r2SCAN predicts that Ca4AlP (P2/c) has a bulk modulus K of 27 GPa.
r2SCAN+rVV10 gives Fe3SnTe2 (P63/mmc) a bulk modulus K of 43 GPa.
PET-OMAD-S (machine-learned potential) gives KTlCl4 (I41/a) a bulk modulus K of 13 GPa.
MACE-MPA-0 (machine-learned potential) gives AgZnAlSe3 (Cm) a bulk modulus K of 52 GPa.
PBEsol predicts that RuPdP (P4/nmm) has a bulk modulus K of 182 GPa.
r2SCAN gives FeCoAl2 (P4/mmm) a bulk modulus K of 126 GPa.
PBEsol predicts that TaSiSe2 (P63/mmc) has a bulk modulus K of 75 GPa.
r2SCAN gives Nb4AuC2S (P-6m2) a bulk modulus K of 203 GPa.
PET-OMAD-S+D3(BJ) (machine-learned potential) gives Ba4MgS5 (R-3m) a bulk modulus K of 54 GPa.
EAM (force field) gives FePd2Au (R-3m) a bulk modulus K of 173 GPa.
r2SCAN gives Mg2IrAg2 (I4/mmm) a bulk modulus K of 100 GPa.
r2SCAN predicts that La2PdAu3Ge4 (P4mm) has a bulk modulus K of 106 GPa.